Formula, Symmetry, Functional, Electronic DOS at the Fermi energy [per eV per atom]
MgRhSr₄, C2/c, DFT (r2SCAN), 0.71
TeZr₃, P2₁/m, DFT (r2SCAN), 0.78